Simulation summary

InGaPAs [P2221] was studied in revPBE0, where its mean atomic volume equals 24.5 A^3/atom.